{"compound": "trigonal TaCrSiC3", "space_group": "P3m1", "method": "HSE06", "unit cell volume (Z = 1) [Å³]": 71.97, "volume per atom [Å³]": 11.99}
{"compound": "rhombohedral Pt5Ag3", "space_group": "R-3m", "method": "PET-MAD-S 1.6 (machine-learned potential)", "volume of the unit cell (hexagonal axes) [Å³]": 382.1, "number of formula units Z": 3}
{"compound": "MnFeCoNi", "space_group": "I-4m2", "method": "PBEsol", "unit-cell volume (8 atoms) [Å³]": 82.86, "volume per atom [Å³]": 10.36}
{"compound": "Mn3Cu3GeAs2", "space_group": "P-62m", "method": "r²SCAN", "cell volume (Z = 1) [Å³]": 133.4}